Calculated properties

amorphous aluminum silicon oxynitride (Al0.58Si0.42O0.684N0.684) by r2SCAN+rVV10 (remark: a learned potential made the glass) => density d 3.04 g/cm^3
RhSbSe (Pbca) by r2SCAN => ρ_calc 8.23 g/cm^3, decomposition energy (negative if stable) -121 meV/atom, cohesive energy (E_coh) 4.14 eV per atom; vs measured: RhSbSe (pyrite-type derivative): density = 8.56 g/cm³ (298 K, ordered, X-ray density)
LaCrAsO (P4/nmm, #129) by r2SCAN => ρ_calc 6.19 g/cm^3, decomposition energy (negative if stable) -24 meV/atom, cohesive energy (E_coh) 5.31 eV per atom, DOS at E_F 0.51 per eV per atom
Sr4SnTe5 (I4, #79) by r2SCAN+rVV10 => ρ_calc 5.06 g/cm^3, cohesive energy (E_coh) 4.04 eV per atom